monoclinic MoO2 (P21/c) by r2SCANh (remark: in its own antiferromagnetic order) -> total spin moment 0.00 μB per formula unit
columbite-type Nb₂NiO₆ by vdW-DF-cx (remark: in its own antiferromagnetic order) -> total spin moment 0.00 μB per formula unit
Co3Ni (P63/mmc) by OFR2 -> total spin moment 5.60 μB per formula unit
NiO (P42/mnm) by PBE (remark: another spin order may be lower) -> total spin moment 1.83 μB per formula unit